{"formula": "LuCrF6", "sg": "Fm-3m", "xc": "r2SCAN+U", "minimum Cr–F interatomic distance [angstrom]": 1.91, "minimum Lu–F interatomic distance [angstrom]": 2.13}
{"formula": "Sn2MgCa", "sg": "P4/mmm, #123", "xc": "r²SCAN", "minimum Ca–Sn interatomic distance [angstrom]": 3.26, "minimum Mg–Sn interatomic distance [angstrom]": 3.26}
{"formula": "VTaSi", "sg": "Pnma, #62", "xc": "r²SCAN", "minimum V–Si interatomic distance [angstrom]": 2.43, "minimum Ta–Si interatomic distance [angstrom]": 2.60}
{"formula": "RbHCl", "sg": "P21/c", "xc": "r2SCAN+rVV10", "shortest H–H bond length [angstrom]": 0.75, "minimum H–Cl interatomic distance [angstrom]": 2.79, "minimum Rb–H interatomic distance [angstrom]": 2.99}
{"formula": "CuAlSeS", "sg": "I212121", "xc": "r²SCAN", "minimum Al–S interatomic distance [angstrom]": 2.28, "minimum Cu–S interatomic distance [angstrom]": 2.30, "minimum Al–Se interatomic distance [angstrom]": 2.38}
{"formula": "Ni2MnSe3", "sg": "P21/m", "xc": "r2SCAN+rVV10", "minimum Ni–Se interatomic distance [angstrom]": 2.34, "minimum Mn–Se interatomic distance [angstrom]": 2.46}
{"formula": "IrCoHf2", "sg": "Fm-3m, #225", "xc": "r²SCAN", "minimum Hf–Co interatomic distance [angstrom]": 2.79, "minimum Hf–Ir interatomic distance [angstrom]": 2.79}
{"formula": "AgNa6Cl8", "sg": "Fm-3m, #225", "xc": "r²SCAN", "minimum Ag–Cl interatomic distance [angstrom]": 2.63, "minimum Na–Cl interatomic distance [angstrom]": 2.79}
{"formula": "Cu2Rh2La3Ge2Si2", "sg": "Immm, #71", "xc": "r²SCAN", "minimum Cu–Ge interatomic distance [angstrom]": 2.41, "minimum Cu–Si interatomic distance [angstrom]": 2.43, "minimum Rh–Si interatomic distance [angstrom]": 2.44, "minimum La–Ge interatomic distance [angstrom]": 3.18}
{"formula": "Zn4AuPt5", "sg": "P4/mmm, #123", "xc": "r²SCAN", "minimum Pt–Zn interatomic distance [angstrom]": 2.62, "shortest Au–Au bond length [angstrom]": 2.87}
{"formula": "Sr7Ag2Al6F34", "sg": "C2/m", "xc": "r²SCAN", "minimum Al–F interatomic distance [angstrom]": 1.79, "minimum Ag–F interatomic distance [angstrom]": 2.27, "minimum Sr–F interatomic distance [angstrom]": 2.41}
{"formula": "InF3", "sg": "Cmcm, #63", "xc": "r²SCAN", "minimum In–F interatomic distance [angstrom]": 2.07}
{"formula": "Al5CoY", "sg": "P4/mmm, #123", "xc": "r²SCAN", "minimum Co–Al interatomic distance [angstrom]": 2.45, "minimum Y–Al interatomic distance [angstrom]": 2.96}
{"formula": "SnNi4Sr2Sb3", "sg": "P-4m2, #115", "xc": "r²SCAN", "minimum Ni–Sb interatomic distance [angstrom]": 2.57, "minimum Ni–Sn interatomic distance [angstrom]": 2.59, "minimum Sr–Ni interatomic distance [angstrom]": 3.34}
{"formula": "Zn2NiCa2P3", "sg": "P63/mmc, #194", "xc": "r²SCAN", "minimum Ni–P interatomic distance [angstrom]": 2.27, "minimum Zn–P interatomic distance [angstrom]": 2.39, "minimum Ca–P interatomic distance [angstrom]": 2.91}
{"formula": "In2PbNaBr5", "sg": "Cmc21, #36", "xc": "r2SCAN+rVV10", "minimum Na–Br interatomic distance [angstrom]": 2.77, "minimum Pb–Br interatomic distance [angstrom]": 2.95, "minimum In–Br interatomic distance [angstrom]": 3.07}
{"formula": "AlMnP", "sg": "Pnma, #62", "xc": "r²SCAN", "minimum Mn–P interatomic distance [angstrom]": 2.28, "minimum Al–P interatomic distance [angstrom]": 2.55}
{"formula": "Sr4Bi2O9", "sg": "P21/c", "xc": "r²SCAN", "minimum Bi–O interatomic distance [angstrom]": 2.03, "minimum Sr–O interatomic distance [angstrom]": 2.39}
{"formula": "RuZnSr2O6", "sg": "C2/m, #12", "xc": "r²SCAN", "minimum Ru–O interatomic distance [angstrom]": 1.91, "minimum Zn–O interatomic distance [angstrom]": 2.05, "minimum Sr–O interatomic distance [angstrom]": 2.53}
{"formula": "Ca5SiO4(PO4)2", "sg": "P212121", "xc": "r²SCAN", "minimum P–O interatomic distance [angstrom]": 1.54, "minimum Si–O interatomic distance [angstrom]": 1.63, "minimum Ca–O interatomic distance [angstrom]": 2.27}
{"formula": "IrTl2CsBr8", "sg": "P2/m, #10", "xc": "r2SCAN+rVV10", "minimum Ir–Br interatomic distance [angstrom]": 2.47, "shortest Br–Br bond length [angstrom]": 2.90, "minimum Tl–Br interatomic distance [angstrom]": 3.21, "minimum Cs–Br interatomic distance [angstrom]": 3.77}
{"formula": "AlZnPd2Ca2", "sg": "Ibam, #72", "xc": "r²SCAN", "minimum Pd–Al interatomic distance [angstrom]": 2.52, "minimum Pd–Zn interatomic distance [angstrom]": 2.60, "minimum Ca–Pd interatomic distance [angstrom]": 3.11}
{"formula": "Bi4Au4Ba", "sg": "P42/nmc, #137", "xc": "r2SCAN+rVV10", "shortest Au–Au bond length [angstrom]": 2.76, "minimum Au–Bi interatomic distance [angstrom]": 2.88, "minimum Ba–Bi interatomic distance [angstrom]": 3.88}
{"formula": "MgPtAu2", "sg": "P4/mmm", "xc": "r²SCAN", "shortest Au–Au bond length [angstrom]": 2.84, "minimum Mg–Pt interatomic distance [angstrom]": 2.84}
{"formula": "Sr3Pd4Sn4", "sg": "C2/m", "xc": "r²SCAN", "minimum Pd–Sn interatomic distance [angstrom]": 2.64, "minimum Sr–Pd interatomic distance [angstrom]": 3.33}
{"formula": "ScCo6Ge6", "sg": "P-62m", "xc": "r²SCAN", "minimum Co–Ge interatomic distance [angstrom]": 2.41, "shortest Ge–Ge bond length [angstrom]": 2.45, "minimum Sc–Ge interatomic distance [angstrom]": 2.62}
{"formula": "RhVTe4", "sg": "Cm", "xc": "r2SCAN+rVV10", "minimum V–Te interatomic distance [angstrom]": 2.56, "minimum Rh–Te interatomic distance [angstrom]": 2.65}
{"formula": "IrHoGe", "sg": "Pnma, #62", "xc": "r²SCAN", "minimum Ir–Ge interatomic distance [angstrom]": 2.54, "minimum Ho–Ge interatomic distance [angstrom]": 2.95}
{"formula": "Zn5Cu6Fe", "sg": "Cmmm, #65", "xc": "r²SCAN", "minimum Cu–Zn interatomic distance [angstrom]": 2.49, "minimum Fe–Cu interatomic distance [angstrom]": 2.52}
{"formula": "Ga3Rh2Ba2", "sg": "P21/c, #14", "xc": "r²SCAN", "minimum Rh–Ga interatomic distance [angstrom]": 2.34, "minimum Ba–Ga interatomic distance [angstrom]": 3.27}
{"formula": "CsKSiSe3", "sg": "C2/m", "xc": "r2SCAN+rVV10", "minimum Si–Se interatomic distance [angstrom]": 2.21, "minimum K–Se interatomic distance [angstrom]": 3.25, "minimum Cs–Se interatomic distance [angstrom]": 3.55}
{"formula": "InZn3Ni4", "sg": "R-3m, #166", "xc": "r²SCAN", "minimum Ni–Zn interatomic distance [angstrom]": 2.43, "minimum Ni–In interatomic distance [angstrom]": 2.57}